FO7RuTa2 (space group Cmmm) by GW (G0W0@r2SCAN) → quasiparticle weight at valence top 0.70, quasiparticle weight at conduction bottom 0.69
ThNBr (thorium nitride bromide) (space group P4/nmm) by GW (G0W0@r2SCAN) → quasiparticle weight at valence top 0.78, quasiparticle weight at conduction bottom 0.80
Cu2O4Y (space group C2/c) by GW (G0W0@r2SCAN) → quasiparticle weight at valence top 0.66, quasiparticle weight at conduction bottom 0.66
CuInO3SSr2 (space group P4/nmm) by GW (G0W0@r2SCAN) → quasiparticle weight at valence top 0.73, quasiparticle weight at conduction bottom 0.82